First-principles data

Lu on Hf's site next to Y on Hf's site in monoclinic HfO2 (space group P21/c) was studied in HSE, where its transition level (0/−2) above E_v equals 1.11 eV and its transition level (0/−2) below E_c equals 4.57 eV.

A Hf atom occupying an In lattice site complexed with an In-site vacancy in InGaZnO4 (space group P2/m) (ordered alloy) was studied in HSE (remark: the host may rearrange around Hf_In–v_In(+1); Hf_In–v_In can rearrange into a lower defect), where its transition level (+1/−1) above E_v equals 1.13 eV and its transition level (+1/−1) below E_c equals 1.86 eV.